formula & space group & theory & theoretical least direct gap [eV] \\
\hline
Mn$_2$Sc$_2$SiO$_{12}$ & No. 2 & HSE06 & 0.98 \\